Computed values

Q: What does r²SCAN give for tungsten oxytribromide (WOBr<sub>3</sub>) in C2/m, #12?
A: The conventional cell volume (Z = 4) is 542.0 Å³ and the volume per atom is 27.10 Å³.

Q: What does rVV10 give for dipotassium tungstate (K<sub>2</sub>WO<sub>4</sub>) in C2/m, #12?
A: The conventional cell volume is 510.2 Å³ and the number of atoms in the cell is 28.

Task: estimate the HSE result for Cd<sub>7</sub>Gd<sub>3</sub> in Cmmm, #65.
Answer: conventional cell volume 488.3 Å³ and number of formula units Z 2

Task: estimate the AM05 result for zinc-blende cadmium selenide.
Answer: conventional cell volume 228.9 Å³, number of atoms in the cell 8 and volume per atom 28.61 Å³

Q: What does r²SCAN+rVV10 give for GeSbCl in P2/m, #10?
A: The conventional cell volume is 180.0 Å³ and the number of formula units Z is 2.

Task: estimate the GGA-PBE result for NbHf<sub>2</sub>Mg in Pmm2, #25.
Answer: conventional cell volume (4 atoms) 84.20 Å³

Task: estimate the PET-OMat-S (machine-learned potential) result for Mo<sub>3</sub>KTe<sub>3</sub> in P6<sub>3</sub>/m, #176.
Answer: conventional cell volume (Z = 2) 391.8 Å³ and volume per atom 27.98 Å³

Q: What does GGA-PBE give for V<sub>3</sub>B<sub>2</sub>O<sub>8</sub> in C2/m, #12?
A: The conventional cell volume (Z = 2) is 224.6 Å³.

Q: What does r²SCAN give for Al<sub>2</sub>MnSi in P6<sub>3</sub>/mmc, #194?
A: The conventional cell volume (Z = 2) is 109.2 Å³ and the volume per atom is 13.65 Å³.

Q: What does GGA-PBEsol give for NiFe<sub>2</sub>Co<sub>3</sub> in Pmm2, #25?
A: The conventional cell volume (Z = 1) is 64.12 Å³.

Task: estimate the r²SCAN result for ZrPd5 in Cmmm.
Answer: conventional cell volume 188.3 Å³ and number of atoms in the cell 12

Task: estimate the GGA-PBEsol result for InCu<sub>4</sub> in Imma, #74.
Answer: conventional cell volume (20 atoms) 264.9 Å³

Task: estimate the MACE-MPA-0 (machine-learned potential) result for Hf4CN in Cmmm.
Answer: conventional cell volume 191.6 Å³ and number of atoms in the cell 12

Task: estimate the PET-OMat-S (machine-learned potential) result for SnAlPt<sub>5</sub> in P4/mmm, #123.
Answer: conventional cell volume (Z = 1) 120.0 Å³

Task: estimate the r²SCAN+SOC result for LuTlTe<sub>2</sub> in P6<sub>3</sub>/mmc, #194.
Answer: conventional cell volume 269.1 Å³ and number of formula units Z 2

Q: What does GGA-PBEsol give for Bi<sub>3</sub>Se<sub>2</sub>S in P-3m1, #164?
A: The conventional cell volume (6 atoms) is 156.1 Å³.